DFT results

Cs2H2FI3 (Fmm2) by DFT-PBEsol -> lowest zone-center optical phonon frequency (negative if imaginary) -38.31 cm⁻¹, ε∞ (isotropic average) 2.985, directionally averaged long-wavelength refractive index 1.728
ordered Si₀.₅Ge₀.₅ (F4̄3m, #216), diffusion of interstitial palladium, ordered zinc-blende, net charge 0 by DFT-HSE06 -> energy barrier for three-dimensional migration 0.30 eV
HfTaV₂Ge₂ (P4mm, #99) by DFT-r2SCAN -> maximum ρλ over the transport axes 29.7 ×10⁻¹⁶ Ω m²
rock salt TiC (Fm3̄m, #225) by r2SCAN, harmonic -> frequency of the lowest-lying optic mode at the Brillouin-zone centre (r²SCAN, imaginary taken as negative) 511 cm⁻¹, highest zone-centre mode frequency from r²SCAN, neglecting LO–TO splitting 511 cm⁻¹, r2SCAN minimum phonon frequency ω_min over cell-doubling modes (< 0 if imaginary) 255 cm⁻¹, wavenumber of the largest imaginary mode at the r²SCAN level (written as negative, 0 if absent) 0 cm⁻¹, max. phonon freq. (r2SCAN) 743 cm⁻¹, average phonon frequency (r2SCAN) 450 cm⁻¹
SrHgI2 (R-3m) by r2SCAN+rVV10 -> electron effective mass mn* (density of states) 4.4 m0, effective DOS Nc (T = 300 K) 2.3e+20 per cm³, gap to the next-higher conduction band 0.21 eV, effective hole mass 0.70 m0, DOS effective mass m*_DOS (holes) 0.88 m0, effective density of states in the valence band at 300 K 2.1e+19 per cm³
Sc5Pt4Ga (P4/mmm), neutral Pt-on-Sc antisite (next to 8 Pt and 6 Sc), 40-atom cell, from the pure elements by PET-MAD-S 1.6 (machine-learned potential) -> E_form 0.50 eV
Sc₂Pt₃Si₂ (Pbam, #55), (100) surface plane, outermost layer Pt, subsurface Sc by DFT-r2SCAN -> isotropic part of the surface stress tensor (positive for tension) 0.9 N/m
Sr₂ZnO₃ (C2/c, #15) by DFT-HSE06 -> total magnetic moment per atom 0.00 μB per atom
Mo₃S₄Te₂ (P3m1, #156) by HSE06+D3(BJ) -> theoretical VBM–CBM gap 0.00 eV
TbPd2Si2 (I4/mmm) by DFT-r2SCAN -> reflectivity at 450 nm 41 %, reflectivity at 550 nm 51 %, reflectivity at 633 nm 59 %, reflectivity at 650 nm 59 %
BaSbO(BO3) (Pnma), interstitial O by r2SCAN with HSE06 band edges (remark: further charges may be stable) -> (0/2-) charge transition level above the VBM 2.56 eV, (0/2-) charge transition level below the CBM 2.28 eV
Co₄CuAl₁₂ (C2/m, #12) by DFT-r2SCAN -> N_3d(EF) of Co in states/(eV·Co atom) 0.44, N_3d(EF) of Cu in states/(eV·Cu atom) 0.052, N_3p(EF) of Al in states/(eV·Al atom) 0.13